Simulation summary

At the r²SCAN+rVV10 level, RbSiAsS4 in P21/m shows an enthalpy of formation of -0.78 eV per atom. At the the study of a defect in HSE06 (with r²SCAN+rVV10's lattice and size correction) level, an As-on-Se substitution (As_Se) in magnesium indium selenide in I-4 shows a donor ionisation energy EC − ED calculated with HSE06 of 1.83 eV, a HSE06 defect acceptor level above the VBM of 1.40 eV and a HSE06-calculated depth ΔE of the deepest defect level from the closer of Ec and Ev of 0.94 eV. According to TASK, CH3Br in P21/c (remark: doubtful) has a hole eff. mass (directional harmonic avg.) of 3.538 m₀. At the r²SCAN level, indium oxide hydroxide in Pmn21 (remark: signs depend on the cell's orientation) shows a piezoelectric constant d15 of -3.8 pC/N, a piezoelectric constant d24 of 2.5 pC/N, a piezoelectric constant d31 of -1.4 pC/N, a piezoelectric constant d32 of 1.1 pC/N and a piezoelectric constant d33 of 5.0 pC/N. According to r²SCAN, Sr2Pt2Cu in Immm has a Sr-site Vzz of 5.76 ×10²¹ V/m², a ηQ(Sr) of 0.98, an unsigned quadrupole coupling constant (QCC) of Sr of 42.5 MHz, a highest nuclear quadrupole resonance frequency of strontium of 6.49 MHz, a Cu-site Vzz of 5.81 ×10²¹ V/m² and a ηQ(Cu) of 0.74. At the the study of a defect (r²SCAN, against HSE06's band edges) level, interstitial As in Ca2Ta2O7 in Fd-3m shows a defect formation energy (DFE) with EF at the center of the band gap, under defect-favoring growth conditions of 4.57 eV and an energy to form the interstitial from its elemental reservoir at a mid-gap Fermi level of 4.57 eV. At the r²SCAN+rVV10 level, C16H18ClNO in P-1 shows an energy above the convex hull of 181 meV/atom, a cohesive energy of 4.84 eV per atom and a crystallographic density Dx of 1.40 g/cm^3. At the r²SCAN+U level, CrNiAgF6 in P-31c shows a G of 18.6 GPa, an elastic modulus of 50.4 GPa, a Poisson's ratio of 0.36, a crystallographic density Dx of 4.52 g/cm^3, an inverse volume compressibility of 52.6 GPa and an A^U of 0.99. At the r²SCAN with spin–orbit coupling level, TaMn2Sr3O9 in P-3m1 shows an anisotropy constant K of 1.10 MJ/m³ and a magneto-crystalline anisotropy energy E_MCA of 0.62 meV per magnetic atom. According to r²SCAN, ZnRh5Mg2Si2 in P4/mbm has a Bader volume averaged over Mg sites of 5.7 Å^3, a Bader volume averaged over Rh sites of 20.4 Å^3, a Bader volume averaged over Zn sites of 11.8 Å^3 and a Bader volume averaged over Si sites of 9.6 Å^3. At the r²SCAN level, a (0001)-oriented Ru4Zr3Sb surface in R-3m (terminated by half a layer of Sb, with Ru beneath) shows an E_surf of 1.46 J m-2. According to the RPA on formation and cohesion (on r²SCAN's orbitals), CaMg3O4 in Cmmm has a RPA atomization energy per atom of 4.95 eV per atom and an energy of formation from the elements within the RPA of -3.01 eV per atom. According to r²SCAN, GaNi2Ca in R-3m has an interband contribution to ε2 at 0.5 eV of 11, an interband contribution to ε2 at 0.75 eV of 6.6, an interband contribution to ε2 at 1 eV of 13, an interband contribution to ε2 at 1.25 eV of 16, an interband contribution to ε2 at 1.5 eV of 10 and an interband contribution to ε2 at 2 eV of 11. At the r²SCAN level, HfZnF6 in Fm-3m shows a volume per atom of 16.2 Å³/atom. According to r²SCAN, Zn(OH)2 in P212121 (remark: signs depend on the cell's orientation) has a SHG tensor component d14 of 0.18 pm/V. According to r²SCAN, Zr6NiCl15 in Im-3m (remark: may be too low, without LO-TO splitting) has a maximum phonon wavenumber of 323 cm^-1. At the r²SCAN level, AlGaCuV in Pmmm shows an average interband contribution to Im(ε) in the 800–2500 nm range of 15. According to r²SCAN+rVV10, Ru2VO7 in P2/c has an enthalpy of formation of -1.61 eV per atom. At the r²SCAN level, Ni3PdPt3Fe7 in P4mm shows a net spin moment of 1.80 Bohr magnetons per atom. According to r²SCAN+rVV10, a Mo (110)/Ni2Si (210) (Co2Si structure) stack has a work of separation of 4.56 J m-2, a work of adhesion (capped at twice the metal surface energy) of 4.56 J m-2, a contact angle (CA) of 69 ° and an interface spacing of 1.88 Å. At the r²SCAN level, PtLa2Sr in R3m shows a volume per atom of 40.6 Å³/atom. According to r²SCAN, 121Sb Mössbauer spectroscopy of Y4GeCSb in Cmcm has an isomer shift at Sb nuclei (InSb standard) of 1.79 mm/s, an eQV_zz(Sb) of 4.42 mm/s, a Sb-site Vzz of -10.1 ×10²¹ V/m² and a ηQ(Sb) of 0.12. At the r²SCAN shifted to the HSE06 gap level, FrS2AtO8 in C2/m shows a long-wavelength limit of the optical refractive index n∞ of 1.70, an ion-clamped dielectric constant of 2.90, an index of refraction at 589 nm of 1.74, a birefringence Δn at long wavelengths of 0.239, a birefringence at a wavelength of 589 nm of 0.273 and a νd of 27. At the PET-OMat-S (machine-learned potential) level, ZnPt2Au in P4/mmm shows an elastic stiffness coefficient c44 of 61.80 GPa, a Poisson's ratio (Voigt–Reuss–Hill average) of 0.386, an aggregate compressional wave velocity VP of 3.752 km s⁻¹, a polycrystalline shear wave velocity of 1.616 km s⁻¹ and a ΘD (elastic) of 216.9 K. At the r²SCAN level, In2La2Ba in P4/mbm shows a Ba-site Vzz of 9.48 ×10²¹ V/m², a ηQ(Ba) of 0.00, an unsigned quadrupole coupling constant (QCC) of Ba of 54.1 MHz, a highest nuclear quadrupole resonance frequency of barium of 27.0 MHz, a La-site Vzz of 8.62 ×10²¹ V/m² and a ηQ(La) of 0.87. At the r²SCAN level, the (110) surface of ZnAl2GeN4 in I-42m shows an E_surf of 2.26 J m-2. According to r²SCAN+rVV10 shifted to the HSE06 gap, ScBiK2Te4 in P2/m has a calculated E_onset − Eg of 0.02 eV, an absorption threshold for vertical transitions at α = 10 μm⁻¹ of 2.34 eV, an α_direct at λ = 589 nm of 0.00 per μm and a maximum theoretical PV efficiency for a 0.5-micrometer-thick absorber (direct absorption only) of 19.0 %. According to r²SCAN, the (001) surface of Gd2Au5Al10Si2 in I4/mmm (ending in Gd over Si) has a work function φ of 2.76 eV. At the r²SCAN level, a small electron polaron in Cu3Y3Sb4 in I-43d (remark: no self-trapped carrier was found) shows a polaron self-trapping energy of 0.00 eV. At the GGA-PBEsol level, the (110) surface of Ta3MoN4 in P2/m (12.5 Å film) shows a mean nearest-neighbour (NN) spacing of 2.153 Å, a film thickness measured between the outermost atomic centers of 11.26 Å and a smallest interatomic separation of 2.076 Å. At the GGA-PBEsol level, ScB3N4 in P-43m (remark: doubtful) shows an αV/3 (300 K) of 4.322 10⁻⁶/K and a Grüneisen constant γ at 300 K of 1.207. At the r²SCAN level, trinickel disulphide in Cmcm shows a net spin moment of 0.00 Bohr magnetons per atom.